DFT results

* FeNiTe [P3̄m1, No. 164]: HSE06+D3(BJ) magnetic moment 3.78 μB/formula unit